crystal; space group; theory; average Bader charge of Na [e]; average Bader charge of Cu [e]; average Bader charge of U [e]; average Bader charge of Br [e]
sodium copper uranium bromide NaCu2UBr8; P-1, triclinic; r2SCAN+U; 0.88; 0.70; 2.25; -0.57